Calculated properties

At the DFT-r2SCAN level, Ca6TaO8 (Fm-3m) shows a color coordinate L* of 27, an a* value of -4, a b* value of -11 and a chroma (C*ab) of 11. At the DFT-r2SCAN level, CuGa5 (Cmmm, orthorhombic) shows a color coordinate L* of 93, an a* value of 0.00, a b* value of 0.00 and a chroma (C*ab) of 0.00. According to DFT-r2SCAN, Cu12ZnAl3 (P4/mmm) has a color coordinate L* of 81, an a* value of 25, a b* value of 10 and a chroma (C*ab) of 27. According to DFT-r2SCAN, NaRu2P2 (I4/mmm, tetragonal) has a color coordinate L* of 72, an a* value of -6, a b* value of 3 and a chroma (C*ab) of 7. According to DFT-r2SCAN, Ba3Mg4Ag2 (C2/m, monoclinic) has a color coordinate L* of 84, an a* value of 0.00, a b* value of 8 and a chroma (C*ab) of 8. According to DFT-r2SCAN, Pt2InSe3 (P-3m1, trigonal) has a color coordinate L* of 73, an a* value of 1, a b* value of -1 and a chroma (C*ab) of 1. According to DFT-r2SCAN, Ba2TaO4 (I4/mmm) has a color coordinate L* of 29. According to r2SCAN+rVV10, Ru2Te3Se (Pm, monoclinic) has a color coordinate L* of 74, an a* value of 1, a b* value of 0.00 and a chroma (C*ab) of 1. According to DFT-r2SCAN, Ni2Sb3 (R-3c) has a color coordinate L* of 82, an a* value of 0.00, a b* value of 1 and a chroma (C*ab) of 1. At the DFT-r2SCAN level, Pt5B2 (C2/c, monoclinic) shows a color coordinate L* of 79, an a* value of 1, a b* value of 7 and a chroma (C*ab) of 7. According to DFT-r2SCAN, Y3Ru3Al (Cmcm, orthorhombic) has a color coordinate L* of 79, an a* value of 2, a b* value of 1 and a chroma (C*ab) of 2. According to DFT-r2SCAN, Ni2Ge (P4/nmm, tetragonal) has a color coordinate L* of 81, an a* value of -3, a b* value of 10 and a chroma (C*ab) of 10. According to DFT-r2SCAN, SrAgZn11 (C2/m, monoclinic) has a color coordinate L* of 89, an a* value of 0.00, a b* value of 0.00 and a chroma (C*ab) of 1. At the DFT-r2SCAN level, SrMg2Au2Zn2 (R-3m) shows a color coordinate L* of 85, an a* value of 5, a b* value of 13 and a chroma (C*ab) of 14. According to DFT-r2SCAN, Nb3NiAl2N (Fd-3m, cubic) has a color coordinate L* of 76, an a* value of 1, a b* value of 2 and a chroma (C*ab) of 2. According to DFT-r2SCAN, Pt5Cu2Si (Pbam, orthorhombic) has a color coordinate L* of 81, an a* value of 1, a b* value of 6 and a chroma (C*ab) of 6.